MnRbO2 [P-1] by HSE06 -> maximum absolute local magnetic moment on Mn (atomic-sphere integration) 3.24 Bohr magnetons
amorphous tin indium germanium silicon oxide (Sn0.68In0.15Ge0.12Si0.05O1.925) by r2SCAN+rVV10 (remark: a learned potential made the glass) -> volumetric mass density 6.148 g cm⁻³, modulus of elasticity in tension 107.910 GPa, average coordination number of the cations 5.657, average bond length d_avg 2.041 Å, formation energy per atom -1.792 eV per atom
LiBeAs [P4/nmm], (101) surface, ending in Li over Be by r2SCAN -> E_surf 0.50 J m-2
RePuB4 [Pbam] by r2SCAN -> Pu-projected spin moment magnitude from a calculation with spin-orbit coupling 4.02 Bohr magnetons
Zn2CuPt2CoTi2 [P-4m2] by r2SCAN -> absolute value of eQV_zz/h at the cobalt nucleus 0.807 MHz, highest ν_NQR(Co) 0.173 MHz, Vzz(Zn) -0.51 ×10²¹ V/m², ηQ(Zn) 0.83, absolute value of eQV_zz/h at the zinc nucleus 1.51 MHz, highest ν_NQR(Zn) 0.410 MHz
1T-HfSe2 [P-3m1], (0001) surface, ending in Se over Hf by r2SCAN+rVV10 -> cleavage energy Ecl 19.7 meV/Å², tensile surface stress τ averaged over in-plane directions -0.1 N/m
ordered Ta0.5Nb0.5O2 [P2/c] by r2SCAN -> volume 11.8 A^3/atom
InGeSbS [P3m1], in the unit cell of InGeAsS by r2SCAN+D3(BJ) -> lowest zone-centre optic mode frequency (negative when imaginary) 44.82 cm^-1
Ba2LuAlSe5 [P-1] by r2SCAN+rVV10 -> absolute value of eQV_zz/h at the aluminum nucleus 4.66 MHz, highest ν_NQR(Al) 1.26 MHz
LaGaSbBi [P21], Sn substituting for Bi, 1 in 8 by HSE06 (remark: doubtful: it includes the strain energy of another functional's geometry) -> substitution energy 0.47 eV
Ni5Pt6Co [P4/mmm], V(Ni)[0] defect (site 3 of 3), 48-atom supercell, elemental reference states by SevenNet-l3i5 (machine-learned potential) -> formation energy E_f 1.15 eV
ordered NaInBiSb2.5As0.5 [Pm] by r2SCAN -> largest principal value of the r2SCAN BTE lattice thermal conductivity tensor at 300 K 1.68 W/(m·K)
stannite Cu2ZnSiS4 [I-42m], self-trapped hole by r2SCAN (remark: no self-trapped carrier was found) -> energy gain upon self-trapping 0.00 eV
Sr2Bi2O2Te3 [C2/m], holes by HSE06 with spin–orbit coupling -> Seebeck coefficient S at T = 300 K and doping concentration 1e+18 cm⁻³ 402 uV/K, Seebeck coefficient S at T = 300 K and doping concentration 1e+19 cm⁻³ 226 uV/K, Seebeck coefficient S at T = 300 K and doping concentration 1e+21 cm⁻³ 33 uV/K
SrCrIn5 [P4/mmm] by r2SCAN -> absolute value of eQV_zz/h at the chromium nucleus 2.80 MHz, highest ν_NQR(Cr) 1.40 MHz
AlTi4N3 [P63/mmc], ε_biax = +1.2% in the (0001) plane by PBEsol -> strain energy 4.469 meV atom⁻¹, ⟨σ∥⟩ (tension positive) 5.513 GPa